* BaAg2TiS4 (space group I222, No. 23), (0 1 0) surface plane, terminated by 2 S, with BaAg2Ti beneath, from the bulk band edges: r²SCAN surface IP 5.2 eV
* Ta (111)/In4Sn3O12 (001): r²SCAN+rVV10 (remark: this method failed a lab check: work of separation) work per unit area to separate the interface into two free surfaces 4.21 J/m²
* Hf3SiC (space group Pm-3m, No. 221): HSE (remark: doubtful: it includes the strain energy of another functional's geometry) ΔHf -0.4 eV per atom
* HfNi2Pt (space group P4/mmm, No. 123): r²SCAN R(450 nm) 61 %, R(550 nm) 61 %, R(633 nm) 59 %, R(650 nm) 59 %
* LaCrOSe2 (space group C2/m, No. 12): r²SCAN elastic modulus c11 162 GPa, elastic modulus c12 65.5 GPa, elastic modulus c13 56.0 GPa, elastic modulus c22 169 GPa, elastic modulus c23 59.5 GPa, elastic modulus c33 166 GPa
* orthorhombic-I zirconia (space group Pbca, No. 61), Zr interstitial: r²SCAN with HSE06 band edges (remark: further charges may be stable) zero-phonon line energy E_ZPL for capture of a hole by the defect with charge +3 3.45 eV, relaxation energy E_rel (hole capture, initial charge +3) 0.81 eV, average phonon energy for hole capture in charge state +3 69 meV, lower-bound estimate of the Huang–Rhys parameter S for hole trapping in charge state +3 11.8, emission peak energy for radiative hole capture in charge state +3 2.64 eV
* NiPtCu (space group Imm2, No. 44): r²SCAN N_3d(EF) of Ni in states/(eV·Ni atom) 1.21, N_5d(EF) of Pt in states/(eV·Pt atom) 0.49, N_3d(EF) of Cu in states/(eV·Cu atom) 0.16
* platinum diselenide (space group R-3m, No. 166): HSE06 with spin–orbit coupling intrinsic σ/τ at 600 K 0.011 ×10¹⁸ per Ω m s, intrinsic σ/τ at 900 K 0.22 ×10¹⁸ per Ω m s
* HfCoRuSn (space group F-43m, No. 216): r²SCAN magnitude of the Co spin magnetic moment with spin-orbit coupling 1.42 Bohr magnetons, magnitude of the Ru spin magnetic moment with spin-orbit coupling 0.21 Bohr magnetons
* K2NaVCl6 (space group Fm-3m, No. 225): r²SCAN+U+rVV10 E above hull 16 meV/atom, ρ_calc 2.40 g/cm3
* Fe2Co3Ni (space group C2/m, No. 12): PBEsol+SOC N(E) within ~0.2 eV of EF 0.901 states/eV per atom, largest local magnetic moment (spin contribution) 2.545 Bohr magnetons, maximum absolute local orbital moment 0.075 Bohr magnetons
* Y2RhCuGa4 (space group Amm2, No. 38): r²SCAN n(Y 4d) per atom summed over filled states 2.1, occupied Y 4d band centre relative to EF -2.50 eV, n(Rh 4d) per atom summed over filled states 8.3, occupied Rh 4d band centre relative to EF -2.53 eV, n(Cu 3d) per atom summed over filled states 9.6, occupied Cu 3d band centre relative to EF -3.49 eV
* CoPd2Te6 (space group P-31m, No. 162): r²SCAN+rVV10 width of the hyperbolic frequency range 0.00 eV, average interband ε₂ between 800 and 2500 nm 44
* Hg3In2Te6 (space group C2, No. 5): r²SCAN+rVV10 volume 35 Å3/atom
* Ge4Se3S (space group Pmn2_1, No. 31), vacant Se site, 4b site (0.25, 0.27, 0.95): r²SCAN with HSE06 band edges (remark: further charges may be stable; By its imaginary polar vibration the perfect crystal would distort at 0 K, and these numbers are for the undistorted form) (2+/0) charge transition level above the VBM 0.33 eV, (2+/0) charge transition level below the CBM 0.84 eV
* Ca2Rh3P2 (space group C2/m): r²SCAN density of states at the Fermi level 0.54 per eV per atom